Computed values

Crystal & Space group & Theory & Birefringence δ & RI \\
\hline
Mn1 Na2 S4 Sn1 & C2, monoclinic & HSE06, on the structure from r2SCAN+rVV10, of the electrons alone, at long wavelengths & 0.102 & 2.158 \\
Al1 As1 S1 Zn1 & Pmn2$_1$, orthorhombic & r2SCANh, of the electrons alone, at long wavelengths & 0.028 & 2.551 \\
CaGeTe2 & P4/mmm & HSE06, of the electrons alone, at long wavelengths & 0.304 & 4.572 \\
MgHgSi2As4 & I-4 & r2SCANh, of the electrons alone, at long wavelengths & 0.063 & 3.261 \\
O6 Sb1 Ti1 Y1 & P312, trigonal & r2SCAN, of the electrons alone, at long wavelengths & 0.214 & 2.072 \\